Calculated properties

Formula; Symmetry; Method; Result
BaLaCuMnO6; F-43m, #216; r2SCAN; unit-cell volume (40 atoms) 469.6 Å³
Li2LaInO4; I-42m; PBEsol; "unit-cell volume 197.3 Å³; number of formula units Z 2; volume per atom 12.33 Å³"
C2H6Cl5TaS; Cmc21, #36; r2SCAN+D3(BJ); unit-cell volume (60 atoms) 1024 Å³
AlGaPAs; Pmc21; PET-MAD-S 1.6 (machine-learned potential); unit-cell volume (8 atoms) 173.1 Å³
Ga3Al2N2P3; R3m, #160; SevenNet-l3i5 (machine-learned potential); "unit-cell volume (hexagonal axes) 508.9 Å³; number of atoms in the cell 30"
MgScMn2Al; I-4m2; PBEsol; "unit-cell volume 165.0 Å³; number of atoms in the cell 10"
BeZn3S2Se2; Pm, #6; HSE06; unit-cell volume (8 atoms) 159.9 Å³
K2Li2TiSe4; P2/c, #13; r2SCAN; unit-cell volume (18 atoms) 473.6 Å³